Computed values

compound & space group & theory & result \\
\hline
Ag-In compound AgIn & #63 & PET-OMAD-S (machine-learned potential) & conventional cell volume 162.3 Å³; number of formula units Z 4; volume per atom 20.29 Å³ \\
YScZn6 & P4/mmm & PBEsol & conventional cell volume (Z = 1) 136.9 Å³ \\